{"formula": "La6CoNiSn2", "sg": "I4/mmm", "xc": "r²SCAN", "reflectance trough wavelength [nm]": 610, "reflectance at the dip [%]": 46}
{"formula": "La6Sb3Se2S", "sg": "C2/m", "xc": "GGA-PBEsol", "softest optical mode frequency at q = 0 (negative if unstable) [cm^-1]": 56.64}